DFT-r2SCAN gives CeHf7O16 (P1) (remark: signs depend on the cell's orientation) an ions' part of the Pockels coefficient (r32) of -4.45 pm/V, an ions' part of the Pockels coefficient (r31) of -3.73 pm/V, an ions' part of the Pockels coefficient (r61) of 2.68 pm/V, an ions' part of the Pockels coefficient (r12) of 2.29 pm/V, an ions' part of the Pockels coefficient (r62) of 2.11 pm/V and an ions' part of the Pockels coefficient (r43) of -0.82 pm/V.
DFT-r2SCAN predicts that KLiN2H4S2O6 (P21) (remark: signs depend on the cell's orientation) has an ions' part of the Pockels coefficient (r22) of -0.87 pm/V, an ions' part of the Pockels coefficient (r12) of 0.49 pm/V, an ions' part of the Pockels coefficient (r52) of 0.34 pm/V, an ions' part of the Pockels coefficient (r43) of -0.33 pm/V, an ions' part of the Pockels coefficient (r63) of 0.24 pm/V and an ions' part of the Pockels coefficient (r61) of 0.25 pm/V.
r2SCAN and r2SCAN+rVV10 gives MgZnSe2 (R3m) (remark: signs depend on the cell's orientation) an ions' part of the Pockels coefficient (r22) of -0.04 pm/V, an ions' part of the Pockels coefficient (r33) of 0.12 pm/V, an ions' part of the Pockels coefficient (r13) of 0.09 pm/V and an ions' part of the Pockels coefficient (r51) of -0.15 pm/V.
DFT-r2SCAN gives ZnGeO3 (Amm2) (remark: signs depend on the cell's orientation) an ions' part of the Pockels coefficient (r33) of -2.05 pm/V, an ions' part of the Pockels coefficient (r42) of -0.05 pm/V, an ions' part of the Pockels coefficient (r23) of 0.25 pm/V, an ions' part of the Pockels coefficient (r51) of 0.45 pm/V and an ions' part of the Pockels coefficient (r13) of 0.47 pm/V.